Crystal	Space group	Method	Net magnetic moment [μB/atom]	experimental value
bismuth ferrite	Pna2_1	r²SCAN+U	0.00	BiFeO3 (perovskite): saturation moment per atom 0.01 μB (in a saturating field, 5 K, weak ferromagnetism of canted antiferromagnet, epitaxial film, SQUID magnetometry)
La4GeTe3	Cmmm	r²SCAN	0.00	-
Rb2MoWCl12	R-3m	r²SCAN	0.12	-
Fe2Pd3Pt3	R-3m	r²SCAN	1.16	-